DFT results

At the rigid-ion Morse (force field) level, ZnSiO3 (C2/m, no. 12) (remark: doubtful: it relaxed to a cell whose proportions differ from the given one's by over 8%) shows a cell volume V of 215.7 Å³ and a number of formula units Z of 4. According to DFT (r2SCAN), Y2Ge2O7 (C2/m, no. 12) has a cell volume V of 310.1 Å³ and a number of formula units Z of 2. At the DFT-PBE level, LaSeCl (P-62m, no. 189) shows a cell volume V (9 atoms) of 243.3 Å³. According to DFT (r2SCAN), Ni2SnP (Pnma, no. 62) has a cell volume V (16 atoms) of 232.0 Å³. According to MACE-MPA-0 (machine-learned potential), CaRu2TiO6 (R32, no. 155) has a cell volume V (hexagonal axes, Z = 3) of 331.7 Å³ and a volume per atom of 11.06 Å³. According to rVV10, NbN (Fm-3m, no. 225) has a cell volume V of 90.71 Å³ and a number of formula units Z of 4. According to SG4, Ba4AuGa (P4/mmm, no. 123) has a cell volume V (6 atoms) of 242.3 Å³. At the DFT (LDA) level, InAlPSb (Pmm2, no. 25) shows a cell volume V of 104.5 Å³ and a number of formula units Z of 1. At the DFT (r2SCAN) level, W3Ir (P63/mmc, no. 194) shows a cell volume V (Z = 2) of 124.0 Å³. At the DFT-PBE level, CeSc2In (P4/mmm, no. 123) shows a cell volume V of 100.6 Å³ and a number of atoms in the cell of 4. According to DFT (r2SCAN), BiZr8Te15 (C2/m, no. 12) has a cell volume V of 3080 Å³, a number of formula units Z of 4 and a volume per atom of 32.08 Å³. According to r2SCAN+U, Ni3MnO4 (Pm-3m, no. 221) has a cell volume V (Z = 1) of 76.88 Å³. According to r2SCAN+rVV10, GaSiO3 (I41/a) has a cell volume V of 2416 Å³ and a number of atoms in the cell of 160. At the DFT (r2SCAN) level, DyFeSi (P4/nmm, no. 129) shows a cell volume V of 108.0 Å³, a number of formula units Z of 2 and a volume per atom of 18.00 Å³. According to GFN1-xTB (tight binding), In4SbP3 (P-43m, no. 215) has a cell volume V of 225.8 Å³ and a number of formula units Z of 1. According to DFT-PBE, LaPt3 (R-3m, no. 166) has a cell volume V (hexagonal axes) of 707.8 Å³ and a number of formula units Z of 9.